DFT results

CsScS2O8 (P-3m1) / r2SCAN+D3(BJ)-ATM / unit cell volume (Z = 1) 202.3 Å³ / volume per atom 16.86 Å³
Bi2Si2O7 (C2/m) / MACE-MPA-0 (machine-learned potential) / conventional cell volume (22 atoms) 314.4 Å³ / volume per atom 14.29 Å³
FeIn24As7Te24 (Cm) / r2SCAN+rVV10 / cell volume V 3737 Å³ / number of formula units Z 2 / volume per atom 33.37 Å³
Pb3SnTi2O9 (P4/mmm) / PBE / volume of the conventional unit cell 195.1 Å³ / number of formula units Z 1
ScFe2Sn (I4/mmm) / r2SCAN / unit cell volume 128.5 Å³ / number of atoms in the cell 8 / volume per atom 16.06 Å³
TaV2Ni6Cd3 (Cmmm) / r2SCAN / unit-cell volume (24 atoms) 326.3 Å³
Tl-2212 (Tl2Ba2CaCu2O8) / vdW-DF-cx / unit cell volume 436.5 Å³ / number of formula units Z 2
CrFe3Se4 (P-43m) / MACE-MPA-0 (machine-learned potential) / unit-cell volume (8 atoms) 154.9 Å³
La8Fe4Ti4SiAs3N12 (Pm) / r2SCAN / volume of the unit cell 512.0 Å³ / number of atoms in the cell 32
KHI2 (Pmn2_1) / r2SCANh / conventional cell volume 311.1 Å³ / number of atoms in the cell 8
BaZn (Cmcm) / r2SCAN / cell volume 278.9 Å³ / number of atoms in the cell 8
Ga(IO3)3 (P6_3) / r2SCAN+rVV10 / conventional cell volume 369.7 Å³ / number of formula units Z 2